Calculated properties

When InAsTe3 (P21/m) is calculated with the study of doping limits (r²SCAN+rVV10, against HSE06's band edges), the n-type pinning energy below the CBM is -0.57 eV, the p-type doping limit relative to the valence band maximum is 0.21 eV and the lower of the two doping limits, each measured into the gap from its band edge is -0.57 eV.
We ran hybrid DFT (HSE06) on Cs2Pb3F8 (C2/m) and found that its calculated E_g is 4.5 eV.
We ran PET-OMat-S (machine-learned potential) on ordered In0.75Al0.25Bi (P-4m2) and found that its cell volume per atom is 39 Å^3/atom.
We ran DFT (r2SCAN) on TaNb3Pd2Si4 (Cm) and found that its density is 8.600 g/cm3, its average nearest-neighbor distance ⟨d_NN⟩ is 2.483 Å, its lattice parameter along the a axis is 8.578 Å, its b-axis length is 5.217 Å, its c lattice constant is 7.540 Å and its conventional unit cell angle β is 116.1 degrees.
When AgRuSb6 (C2/m) is calculated with r²SCAN+rVV10, the minimum ruthenium–antimony bond distance d_min is 2.61 Å and the minimum silver–antimony bond distance d_min is 2.74 Å.
We ran r²SCAN+rVV10 on Hf2SbTe2 (P21/m) and found that its principal EFG component V_zz at the Sb site is -6.61 ×10²¹ V/m², its EFG asymmetry parameter η at the Sb site is 0.19, its magnitude of the Sb quadrupole coupling constant is 86.8 MHz and its highest nuclear quadrupole resonance frequency of antimony is 25.9 MHz.
When Ga12InZn6 (R-3m) is calculated with DFT (r2SCAN), the N(E_F) is 0.37 per eV per atom.
We ran DFT (r2SCAN) on PtAu3 (C2/m) and found that its bulk modulus K is 179 GPa.